Simulation summary

r2SCAN predicts that Ti2C (space group Pnma) has an E_hull of 26 meV atom⁻¹, a cohesive energy per atom of 6.39 eV per atom, a DOS at EF of 0.67 per eV per atom, a γ_band of 4.77 mJ/(mol K²) and a density of 4.50 g/cm3.
r2SCAN predicts that Au2Al with Ag on 5 of 16 Au sites has a volume change on formation from the elements of -2.71 %, a formation energy of -0.262 eV/atom and a formation energy relative to competing phases of 0.025 eV/atom.